orthorhombic CdCsSe3Y (space group #63), Se vacancy (V(Se)), Wyck. 8f, x/a = 0, y/b = 0.38, z/c = 0.54 by DD-RSH-CAM (remark: further charges may be stable) -> transition level above valence band (+2/+1) 1.52 eV, transition level below conduction band (+2/+1) 2.26 eV, transition level above valence band (+1/0) 1.73 eV, transition level below conduction band (+1/0) 2.05 eV
C-type O3Sc2, complex formed by an Al atom occupying a Sc lattice site and the O vacancy (Al(Sc)–V(O)) by r²SCAN (remark: at or just beyond a band edge in HSE06) -> transition level above valence band (-1/-2) 4.86 eV
tetragonal BeCu2Se4Sn (space group #82), Sn vacancy (V(Sn)) by r²SCAN with HSE06 band edges -> transition level above valence band (+2/+1) 0.34 eV, transition level below conduction band (+2/+1) 0.86 eV
tetragonal Al2Se2Te (space group #109), F atom occupying a Te lattice site (F(Te)) by DD-RSH-CAM -> transition level above valence band (+1/0) 1.85 eV, transition level below conduction band (+1/0) 1.94 eV, transition level above valence band (0/-1) 2.33 eV, transition level below conduction band (0/-1) 1.46 eV, transition level above valence band (-1/-3) 3.17 eV, transition level below conduction band (-1/-3) 0.62 eV
Mg2SiSe4 (space group Pnma), Mg on Si's site by HSE06 -> transition level above valence band (+2/0) 0.70 eV, transition level below conduction band (+2/0) 2.37 eV, transition level above valence band (0/-2) 0.92 eV, transition level below conduction band (0/-2) 2.15 eV
α-quartz SiO2 (space group P3221), P on Si's site next to interstitial H by HSE06 (remark: the host may rearrange around P_Si–H_i(-2)) -> transition level above valence band (0/-2) 7.09 eV
amorphous Al2SiO5, C atom occupying a Si site (C(Si)), mean value for the sites sampled by HSE06 (remark: this method failed its lab check; a learned potential made the glass; HSE06 spreads holes too much in silica) -> transition level above valence band (0/-1) 5.34 eV, transition level below conduction band (0/-1) 0.40 eV, transition level above valence band (-1/-2) 3.42 eV, transition level below conduction band (-1/-2) 2.32 eV, transition level above valence band (0/-2) 4.38 eV, transition level below conduction band (0/-2) 1.36 eV
cubic BN, complex formed by a C atom occupying a N lattice site and the N vacancy (C(N)–V(N)) by HSE06 (remark: C_N–v_N can rearrange into a lower defect) -> transition level above valence band (-1/-2) 5.32 eV, transition level below conduction band (-1/-2) 0.48 eV